Simulation summary

compound & space group & functional & net magnetic moment μ [μB/atom] \\
\hline
rhombohedral NbTlI$_{6}$ & #146 & r2SCAN+rVV10 & 0.00 \\